First-principles data

Crystal & Symmetry & Functional & Result \\
\hline
Ba$_{2}$SrV$_{2}$O$_{8}$ & R$\bar{3}$m & hybrid DFT (HSE06) & unit cell volume (hexagonal axes, 39 atoms) 603.2 Å³; volume per atom 15.47 Å³ \\
tetragonal HgRb2SnTe4 & No. 121 & HSEsol & unit cell volume 568.0 Å³; number of atoms in the cell 16 \\
ZrHf$_{3}$O$_{8}$ & Pmmm & DFT-PBEsol & unit cell volume 150.3 Å³; number of formula units Z 1 \\
Pb$_{2}$Si$_{2}$CGe$_{3}$ & Amm2 & DFT-PBE & unit cell volume 383.3 Å³; number of atoms in the cell 16 \\
SrPdAl$_{9}$ & P6$_{3}$/mmc & DFT (r2SCAN) & unit cell volume 412.3 Å³; number of formula units Z 2 \\
Au3SbS3 & R3c & DFT (r2SCAN) & unit cell volume (hexagonal axes, 42 atoms) 962.6 Å³ \\
BaAgO$_{2}$ & Cmmm & DFT (r2SCAN) & unit cell volume (Z = 2) 134.0 Å³ \\
Ga$_{2}$AlP$_{3}$ & Imm2 & DFT-PBEsol & unit cell volume 242.6 Å³; number of atoms in the cell 12 \\